Calculated properties

Q: What does DFT-r2SCAN give for K3AcOs2O9 (P-3m1)?
A: The unit-cell volume (15 atoms) is 216.6 Å³.

Q: What does DFT-r2SCAN give for Bi2NiTi4 (I4/mcm, No. 140)?
A: The cell volume V is 544.3 Å³, the number of formula units Z is 4 and the volume per atom is 19.44 Å³.

Task: estimate the r2SCAN+D3(BJ) result for P8TeSe11 (P1, No. 1).
Answer: volume of the unit cell 517.8 Å³ and number of formula units Z 1

Q: What does DFT (LDA) give for beta-quartz GeO2 (P6222)?
A: The unit-cell volume is 142.9 Å³ and the number of formula units Z is 3.

Task: estimate the r2SCAN+rVV10 result for HfRb2I6 (P4/mnc, No. 128).
Answer: cell volume V 749.2 Å³, number of atoms in the cell 18 and volume per atom 41.62 Å³

Q: What does r2SCAN+D3(BJ) give for CI3F (Pnma, No. 62)?
A: The volume of the unit cell is 640.3 Å³ and the number of formula units Z is 4.

Task: estimate the MACE-MPA-0 (machine-learned potential) result for D022 vanadium trialuminide.
Answer: cell volume 113.8 Å³ and number of formula units Z 2

Q: What does PET-OMat-S (machine-learned potential) give for Y3Rh2PtIn3 (P-62m)?
A: The cell volume V (9 atoms) is 195.7 Å³.

Task: estimate the DFT (LDA) result for Ga4Si (I4/m, No. 87).
Answer: cell volume V (10 atoms) 168.5 Å³

Q: What does revTPSS give for Mo2Nb (I4/mmm, No. 139)?
A: The cell volume is 97.65 Å³ and the number of atoms in the cell is 6.

Q: What does r2SCAN+U give for Ni3LiO6 (C2/m, No. 12)?
A: The unit cell volume is 199.2 Å³ and the number of formula units Z is 2.

Q: What does DFT-HSE06 give for ScTe (P63/mmc)?
A: The unit cell volume (8 atoms) is 199.8 Å³.

Q: What does r2SCANh give for Cd8CuAg15Si8S32 (P1, No. 1)?
A: The unit-cell volume is 1411 Å³ and the number of formula units Z is 1.

Q: What does DFT-r2SCAN give for B2 GaRu?
A: The volume of the conventional unit cell (2 atoms) is 27.05 Å³.

Q: What does r2SCAN+U give for FeMg3O4 (Fmmm, No. 69)?
A: The unit cell volume is 306.2 Å³, the number of formula units Z is 4 and the volume per atom is 9.570 Å³.

Q: What does HISS give for La4AsS7 (P-4m2, No. 115)?
A: The volume of the conventional unit cell is 272.1 Å³ and the number of atoms in the cell is 12.